Compound & Space group & Method & Width of the clear window above the lowest plasmon [eV] & Width of the hyperbolic range of photon energy [eV] & Chroma C* & Lightness L* & Redness a* & Yellowness b* \\
\hline
IrK₃B & P4/nmm & r²SCAN & 0.00 & 0.00 & 45 & 71 & -10 & 43 \\
Tb₈P₂S₇ & P-31m & r²SCAN & 0.64 & 0.00 & 36 & 34 & 24 & -27 \\